Simulation summary

Calculations on GdNi4Au (F-43m) with r2SCAN yield an energy above hull of 35 meV/atom, a cohesive energy of 4.66 eV/atom, a states at Fermi level of 0.79 per eV per atom, an unenhanced Sommerfeld coefficient of 11.22 mJ/(mol K²), a density of 11.64 g/cm³ and a formation energy with spin-orbit coupling of -0.322 eV/atom.
Calculations on CoPd4Al5 (P4/mmm) with PBEsol+DMFT yield an electronic heat capacity coefficient γ of 15.46 mJ/(mol K²).
With PBEsol+DMFT, we obtain for the (010) surface of RuNi5 (Pmmn) (11.2 Å film) an electronic heat capacity coefficient γ of 51.912 mJ/(mol K²).
Calculations on Ni3Sb (I4/mmm) with PBEsol+DMFT yield an electronic heat capacity coefficient γ of 10.864 mJ/(mol K²).
With r2SCAN, we obtain for V3C2P (P63/mmc) an energy above hull of 60 meV/atom, a cohesive energy of 6.10 eV/atom, a states at Fermi level of 0.67 per eV per atom, an unenhanced Sommerfeld coefficient of 9.54 mJ/(mol K²) and a density of 5.58 g/cm³.
Calculations on B2AsP (P-4m2) with PET-OMAD-S (machine-learned potential) yield an entropy at 298.15 K of 55.04 J/(mol K).
Calculations on Ta3Ru (P4/nmm) with r2SCAN, harmonic, at constant volume yield a harmonic heat capacity at 298 K by r2SCAN of 95.2 J/(mol K).
With PBEsol+DMFT, we obtain for WCoRh7 (Fmm2) an electronic heat capacity coefficient γ of 32.760 mJ/(mol K²).